{"compound": "Cm AlGa3N4(010) [wurtzite (11-20)] on F-43m ZnS(110), fit 2", "method": "r2SCAN+rVV10 with HSE06 band edges", "valence offset (film less substrate) [eV]": -0.756, "conduction offset (film less substrate) [eV]": -0.428}
{"compound": "Ag6NiCo", "space_group": "Cmmm", "method": "PET-OMat-S (machine-learned potential)", "formation energy [eV/atom]": 0.2}
{"compound": "Al9IrBa", "space_group": "P6_3/mmc", "method": "DFT (r2SCAN)", "unscreened plasma energy of free electrons [eV]": 3.60, "lowest plasmon [eV]": 13.68, "plasmonic quality −ε1/ε2 at 633 nm": 0.10, "sunlight absorbed by an opaque piece [%]": 36, "daylight through a 10 nm film [%]": 16, "width of hyperbolic range [eV]": 0.00}
{"compound": "Ca2Zn6Si3", "space_group": "P-62m", "method": "DFT (r2SCAN)", "formation energy [eV/atom]": -0.3}